DFT results

Within r2SCAN+rVV10, rhombohedral SrGaPO (R3m, #160) is found to have a total magnetic moment of 0.00 μB per formula unit. Within TASK, monoclinic KFeSe<sub>2</sub> (C2/c, #15) is found to have a total magnetic moment of 0.00 μB per formula unit. cubic beryllium tungstate (F-43m, #216) was studied in DFT-r2SCAN, where its total magnetic moment equals 0.00 μB per formula unit. Within DFT (LDA), orthorhombic cerium tritelluride (Cmcm, #63) (remark: doubtful; other calculations of this phase find no net moment) is found to have a total magnetic moment of 0.70 μB per formula unit. tetragonal HfPt<sub>4</sub> (P4/mmm, #123) was studied in DFT-r2SCAN, where its total magnetic moment equals 0.00 μB per formula unit. Within DFT (LDA), tetragonal dimanganese antimonide (P4/nmm, #129) (remark: not the ground state) is found to have a total magnetic moment of 4.92 μB per formula unit. Mg2HgSeS2 (Cmc21) was studied in r2SCAN+rVV10, where its total magnetic moment equals 0.00 μB per formula unit. Ba2LaFe3O9 (P-3m1) was studied in DFT (LDA) (remark: other calculations of this phase find no net moment), where its total magnetic moment equals 9.41 μB per formula unit. Within DFT-PBEsol, Co2NiPtAl4 (Pmm2) (remark: another spin order may be lower) is found to have a total magnetic moment of 1.11 μB per formula unit. trigonal Mg<sub>5</sub>In<sub>2</sub>Se<sub>8</sub> (P-3m1, #164) was studied in r2SCAN+rVV10, where its total magnetic moment equals 0.00 μB per formula unit. rhombohedral Li<sub>7</sub>Zn<sub>10</sub>Al<sub>3</sub> (R3, #146) was studied in DFT-r2SCAN, where its total magnetic moment equals 0.00 μB per formula unit. rhombohedral Ba<sub>2</sub>Zn<sub>3</sub>Se (R-3m, #166) was studied in DFT-PBE, where its total magnetic moment equals 0.00 μB per formula unit.